First-principles data

r2SCAN gives MgTi2V in P4/mmm a volume of the conventional unit cell of 71.20 Å³ and a number of atoms in the cell of 4. PET-OMAD-S (machine-learned potential) gives K2PtBr6 in P4/mnc a volume of the conventional unit cell of 535.7 Å³ and a number of atoms in the cell of 18. PBE gives NaSr2LaTi4O12 in P-42m, no. 111 a volume of the conventional unit cell (Z = 1) of 240.4 Å³. PET-MAD-S 1.6 (machine-learned potential) predicts that rock salt germanium selenide in Fm-3m, no. 225 has a volume of the conventional unit cell of 179.3 Å³ and a number of atoms in the cell of 8. r2SCAN+U predicts that CaV4O10 in Pmm2, no. 25 has a volume of the conventional unit cell of 194.6 Å³ and a number of atoms in the cell of 15. r2SCAN predicts that ZrCo2 in P6_3/mmc, no. 194 has a volume of the conventional unit cell of 167.8 Å³ and a number of atoms in the cell of 12. PET-OMat-S (machine-learned potential) gives CoNi2Sn6 in I4/mmm, no. 139 a volume of the conventional unit cell of 365.9 Å³ and a number of formula units Z of 2. r2SCAN+rVV10 predicts that Ag3InF6 in P4_2/mcm, no. 132 has a volume of the conventional unit cell of 279.2 Å³ and a number of atoms in the cell of 20. r2SCAN gives cubic perovskite strontium germanate a volume of the conventional unit cell (5 atoms) of 55.00 Å³. revTPSS predicts that antiperovskite Ca3PbO in Pm-3m, no. 221 has a volume of the conventional unit cell of 114.5 Å³ and a number of atoms in the cell of 5. PBE gives NaCuCl2 in I-42d, no. 122 a volume of the conventional unit cell (16 atoms) of 393.0 Å³. PET-OMat-S+D3(BJ) (machine-learned potential) gives sulfur in P2_1/c, no. 14 a volume of the conventional unit cell (28 atoms) of 648.7 Å³.